SnMo$_5$O$_8$ (tin molybdenum oxide) (P2$_1$/c, no. 14) was studied in r²SCAN+U shifted to the HSE06 gap, where its refractive index n (λ → ∞) equals 3.52, its high-frequency dielectric constant ε$_∞$ equals 12.4, its refractive index at a wavelength of 589 nm equals 2.97, its long-wavelength birefringence equals 0.154, its birefringence at 589 nm equals 0.285 and its photon energy at which the direct absorption coefficient reaches 1 μm⁻¹ equals 0.54 eV.
Within r²SCAN+rVV10, Eu(NH$_3$)$_2$Cl$_2$ (C2/m, no. 12) is found to have a theoretical E$_g$^dir of 0.64 eV.
Ni$_2$AuSe$_4$ (nickel gold selenide) (P$\bar{1}$, no. 2) was studied in DFT-r2SCAN, where its interband contribution to ε$_2$ at 0.5 eV equals 27, its interband contribution to ε$_2$ at 0.75 eV equals 29, its interband contribution to ε$_2$ at 1 eV equals 22, its interband contribution to ε$_2$ at 1.25 eV equals 18, its interband contribution to ε$_2$ at 1.5 eV equals 17 and its interband contribution to ε$_2$ at 2 eV equals 12.
Within DFT-r2SCAN, RbLi2Be2H7 (Pnma) is found to have an energy above the convex hull of 0.0 meV atom⁻¹, an E$_{coh}$ of 2.67 eV/atom and a crystallographic density D$_x$ of 1.54 g cm⁻³.
Sr$_2$CaRh intermetallic (Cmcm, no. 63) was studied in r²SCAN+rVV10, where its elastic stiffness C44 equals 8.9 GPa, its elastic stiffness C55 equals 14.9 GPa and its elastic stiffness C66 equals 14.2 GPa.
Within DFT-r2SCAN, Fe$_5$RhPt$_4$ intermetallic (Pmmm, no. 47) is found to have a V/N of 13.8 A^3/atom.
BaTe2O6 (Cmcm) was studied in DD-r²SCANH with spin-orbit coupling, where its theoretical bandgap equals 4.34 eV.
Within DFT-r2SCAN, the (130) surface of CsLu2CuSe4 (Cmcm) is found to have a surface formation energy of 0.37 J/m2.
Sr4Li4AsPBi2 (P-6m2) was studied in DFT-r2SCAN, where its V/N equals 26.2 A^3/atom.
Within DFT-r2SCAN, LaGd$_2$Mg$_3$CdIn$_2$ (Amm2, no. 38) is found to have a V$_{zz}$(La) of 8.70 ×10²¹ V/m², a quadrupole asymmetry parameter for lanthanum of 0.82, a magnitude of the La quadrupole coupling constant of 43.4 MHz, a highest-frequency La NQR line of 8.63 MHz, a V$_{zz}$(Gd) of -10.9 ×10²¹ V/m² and a quadrupole asymmetry parameter for gadolinium of 0.73.
Pb5Ge3O11 (P-6) was studied in r²SCAN + spin-orbit coupling, where its SOC-corrected r2SCAN band gap equals 2.55 eV. In the lab, Pb5Ge3O11 (P3) shows a band gap of 3.2 eV (single crystal, approximate).
Within DFT-r2SCAN, Hf6Co16Ge7 (Fm-3m) is found to have a shear modulus μ of 108 GPa, a tensile modulus of 271 GPa, a Poisson ratio (ν) of 0.26, a crystallographic density D$_x$ of 11 g cm⁻³, a bulk modulus B of 187 GPa and a universal elastic anisotropy (A$_U$) of 0.00.